r2SCAN gives chlorine at an interstitial site (Cl<sub>i</sub>) in non-crystalline Zr<sub>16.67</sub>Si<sub>16.67</sub>O<sub>66.67</sub> (at.%) (site-averaged, electron reservoir at the VBM and atomic reservoir of Cl<sub>2</sub> molecules) (remark: the same calculation in HSE06 failed its lab check; a learned potential made the glass) a ΔH<sub>f</sub> of the defect, charge state +1 of -0.67 eV, a ΔH<sub>f</sub> of the defect, charge state 0 of 0.72 eV and a ΔH<sub>f</sub> of the defect, charge state -1 of 1.48 eV.
r2SCAN gives a lithium-on-zirconium substitution (LiZr) in non-crystalline Zr<sub>33.33</sub>O<sub>66.67</sub> (at.%) (site-averaged, E<sub>F</sub> at the VBM, relative to bcc Li and ω-Zr) (remark: the same calculation in HSE06 failed its lab check; a learned potential made the glass) a ΔH<sub>f</sub> of the defect, charge state -1 of 9.93 eV, a ΔH<sub>f</sub> of the defect, charge state -2 of 11.06 eV and a ΔH<sub>f</sub> of the defect, charge state -3 of 11.60 eV.
HSE06 predicts that an oxygen self-interstitial (O<sub>i</sub>) in non-crystalline La<sub>20</sub>Al<sub>20</sub>O<sub>60</sub> (at.%) (site-averaged, electron reservoir at the VBM and atomic reservoir of O<sub>2</sub> molecules) (remark: this method failed its lab check; a learned potential made the glass) has a ΔH<sub>f</sub> of the defect, charge state +1 of -0.65 eV, a ΔH<sub>f</sub> of the defect, charge state 0 of 0.32 eV, a ΔH<sub>f</sub> of the defect, charge state -1 of 2.70 eV and a ΔH<sub>f</sub> of the defect, charge state -2 of 4.26 eV.
HSE06 gives chlorine at an interstitial site (Cl<sub>i</sub>) in non-crystalline W<sub>25</sub>O<sub>75</sub> (at.%) (site-averaged, electron reservoir at the VBM and atomic reservoir of Cl<sub>2</sub> molecules) (remark: this method failed its lab check; a learned potential made the glass) a ΔH<sub>f</sub> of the defect, charge state +1 of -1.69 eV, a ΔH<sub>f</sub> of the defect, charge state 0 of 1.02 eV and a ΔH<sub>f</sub> of the defect, charge state -1 of 2.38 eV.